First-principles data

| crystal | symmetry | theory | E_onset (α = 10 μm⁻¹) [eV] | reflectance (589 nm) [%] | 589 nm refractive index | extinction coefficient at 589 nm | 193 nm refractive index | extinction coefficient at 193 nm | expt. |
|---|---|---|---|---|---|---|---|---|---|
| WZ gallium arsenide | - | PBEsol | 1.946 | 40.22 | 4.358 | 0.671 | 1.015 | 2.556 | GaAs (F-43m): refractive index = 3.65 (at 700 nm, 300 K) |
| Mg6TiS8 | Fm-3m | r2SCAN | 1.802 | 19.39 | 2.253 | 0.773 | 3.099 | 1.048 | - |